DFT results

Sn3SSe2 (No. 12) | DFT (r2SCAN) | volume 26.3 Å3/atom
Sn3AlSr (No. 107) | DFT (r2SCAN) | magnitude of CQ(Al) 2.92 MHz | highest-frequency Al NQR line 0.876 MHz
RuLu2O6 (No. 13) | DFT (r2SCAN) | maximum local magnetic moment 0.92 Bohr magnetons | spontaneous magnetization 0.00 T | ferromagnetic stabilization energy relative to the lowest competing magnetic order -17 meV per magnetic atom
ZnAuBaGe2 (No. 119) | DFT (r2SCAN) | CIE L* 76 | CIELAB a* (+ red, − green) -1 | CIELAB yellow-blue coordinate b* -4 | chroma in the CIE L*a*b* colour space 4
Y2SrS4 (No. 62), for T = 300 K | DFT (r2SCAN) | κL 2.5 W m⁻¹ K⁻¹ | lattice thermal conductivity without isotope scattering 2.5 W m⁻¹ K⁻¹ | lattice thermal conductivity κL for 100 nm grains 1.8 W m⁻¹ K⁻¹ | phonon thermal diffusivity 1.6 mm²/s | CV/V 1.56 MJ/(m³ K) | specific-heat-weighted anharmonic phonon linewidth in percent of frequency 1.9
C12H6Cl4 (No. 15) | r2SCAN+rVV10 | density of states effective mass for electrons 4.0 m_0 | CB effective density of states at 300 K 2e+20 cm⁻³ | CB1–CB2 separation 0.26 eV | effective hole mass 3.4 m_0 | effective hole mass for density of states calculations 6.0 m_0 | valence-band effective DOS at 300 K 3.7e+20 cm⁻³
InAuAg (No. 107) | DFT (r2SCAN) | number of 4d electrons per silver atom in filled states 9.8 | occupied Ag 4d band centre relative to EF -5.05 eV | number of 5d electrons per gold atom in filled states 9.7 | occupied Au 5d band centre relative to EF -4.70 eV | number of 5s electrons per indium atom in filled states 1.4 | occupied In 5s band centre relative to EF -5.65 eV
TlNa6Sb4 (No. 15) | r2SCAN+rVV10 | density of states at the Fermi level 0.062 per eV per atom
InBi2Se4Cl (No. 12) | r2SCAN+rVV10 | pressure derivative of the band gap -82.9 meV/GPa | computed dE_g/d ln V 2.39 eV | computed direct-gap volume deformation potential aV 1.83 eV | inverse volume compressibility 28.8 GPa
Pd2ZrMgSb2 (No. 122) | DFT (r2SCAN) | highest longitudinal-optic (LO) polar mode frequency 228 cm⁻¹
LiNpSn2Cl8 (P-1) | r2SCAN+U | Np magnetic moment 3.70 Bohr magnetons
CdTe(110)/orthorhombic perovskite BaTiO3(010) heterointerface | r2SCAN+rVV10 with HSE06 band edges | valence band step from BaTiO3 to CdTe 2.03 eV | conduction band step from BaTiO3 to CdTe -0.19 eV
Na2O (Fm-3m) | DFT (r2SCAN) | calculated density 2.48 g/cm3 | signed distance to the hull of all other phases (positive above) -383 meV/atom | cohesive energy 3.02 eV/atom [experimental value: density = 2.39 g/cm³ (298 K), cohesive energy = 210.3 kcal/mol, or 3.04 eV per atom]
Ca8AsP3I4 (No. 166), La_{Ca}, Wyckoff position 6c at (0, 0, 0.27), growth conditions giving the defect its lowest formation energy | r2SCAN+rVV10 with HSE06 band edges (remark: further charges may be stable) | defect formation energy at the valence band maximum (q = +1) -1.44 eV
Si-Al-Y-O-N glass (cation ratio Si:Al:Y = 65:21:14, N/(N+O) = 0.23) | DFT (r2SCAN) (remark: a learned potential made the glass) | static dielectric constant ε0 8.203
PtAc2Se (No. 166) | the Boltzmann equation for a metal (r2SCAN, scaled by Ziman's formula, with PBEsol's spin-orbit correction) | electrical resistivity due to phonon scattering at 77 K in the Ziman approximation, using r2SCAN with any correction for spin-orbit interaction 11.91 μΩ·cm
Sn4Rb2TeI8 (No. 87) | HSEsol | high-frequency relative permittivity 5.51 | frequency of the softest optical mode at the Brillouin-zone center 18 cm⁻¹ | wavenumber of the highest vibrational mode at the Brillouin zone center with TO–LO splitting 154 cm⁻¹
ScGa4N5 (I4/m) | DFT (PBEsol) | wavenumber of the lowest-lying optical phonon at the Brillouin zone centre (negative if imaginary) 61.54 cm⁻¹ | one-third of the trace of the high-frequency dielectric tensor 8.850 | long-wavelength index of refraction (isotropic average) 2.975
ZnCaBr2 (No. 166) | WC | orientationally averaged effective hole mass (harmonic average) 1.103 m_0 | stiffness matrix element C11 22.81 GPa | stiffness matrix element C12 4.95 GPa | stiffness matrix element C13 2.21 GPa | stiffness matrix element C33 18.67 GPa
Cd2Mg4Te3S3 (No. 1) | DFT (r2SCAN) | computed bandgap energy 2.16 eV
Ac2SiI2 (R-3m) | r2SCAN+rVV10 | isochoric specific heat capacity (298 K) 0.165 J/(g K)
VTiSe3 (No. 148) | DFT (r2SCAN) | pressure derivative of the band gap -39.9 meV/GPa | computed dE_g/d ln V 2.91 eV | computed direct-gap volume deformation potential aV 2.74 eV | fractional change in magnetic moment per fractional change in volume 0.85 | inverse volume compressibility 72.8 GPa
SnAgCs2Br5 (No. 36) | r2SCAN+rVV10 | computed bandgap energy 2.55 eV
amorphous Si70Al22Zr8 oxynitride with 44% N | r2SCAN+rVV10 (remark: a learned potential made the glass) | harmonic heat capacity at 100 K 0.202 J/(g K) | harmonic heat capacity at 150 K 0.347 J/(g K) | harmonic heat capacity at 200 K 0.474 J/(g K) | harmonic heat capacity at 250 K 0.583 J/(g K) | harmonic heat capacity at 300 K 0.673 J/(g K) | harmonic heat capacity at 400 K 0.807 J/(g K)
La4PtTeSe2 (P2/m) | r2SCAN+rVV10 | number of 5d electrons per lanthanum atom in filled states 2.1 | occupied La 5d band centre relative to EF -2.78 eV | number of 4f electrons per lanthanum atom in filled states 0.2 | occupied La 4f band centre relative to EF -2.58 eV | number of 5d electrons per platinum atom in filled states 8.9 | occupied Pt 5d band centre relative to EF -3.42 eV
C11H13N2O2PS (P-1) | r2SCAN+rVV10 | C–H nearest-neighbor distance 1.08 angstrom | C–O nearest-neighbor distance 1.23 angstrom | shortest C–C distance 1.38 angstrom | C–N nearest-neighbor distance 1.38 angstrom | P–O nearest-neighbor distance 1.59 angstrom | P–S nearest-neighbor distance 1.92 angstrom
O3-RhNaO2, Ca_{Na} | r2SCAN with HSE06 band edges (remark: further charges may be stable) | zero-phonon line for hole capture in charge state 0 2.49 eV | Franck-Condon shift dFC for capture of a hole by a center of charge 0 0.80 eV | average vibrational quantum for hole capture by a center of charge 0 52 meV | lower bound on the Huang–Rhys factor S for hole capture in charge state 0 15.5 | crossing-point barrier for nonradiative multiphonon hole capture by the center in charge state 0 0.89 eV | vertical emission energy for radiative hole capture by the 0 state 1.69 eV
Y3Fe2Ni7 (R-3m) | DFT (r2SCAN) | (ρλ)_max (worst transport axis) 35.8 ×10⁻¹⁶ Ω m²
Ba4BiSbO8 (Cmmm) | DFT (r2SCAN) | m*h,∥c 0.72 m_0 | hole effective mass along a 0.86 m_0 | hole mass along the b-axis 19 m_0
Al2MgS4 (No. 166), (0001)-oriented surface, S-terminated, with Al beneath, from the bulk band edges | hybrid DFT (HSE06) | valence band maximum below the vacuum level 5.95 eV
zircon-type VTmO4, holes in the valence band | hybrid DFT (HSE06) | Seebeck coefficient at 900 K and a carrier concentration of 1e+18 cm⁻³ 865 μV/K | Seebeck coefficient at 900 K and a carrier concentration of 1e+19 cm⁻³ 667 μV/K | Seebeck coefficient at 900 K and a carrier concentration of 1e+20 cm⁻³ 469 μV/K | Seebeck coefficient at 900 K and a carrier concentration of 1e+21 cm⁻³ 275 μV/K
AlB5N3Sb3 (Amm2) | SCAN (remark: doubtful: it includes the strain energy of another functional's geometry) | enthalpy of formation 0.25 eV/atom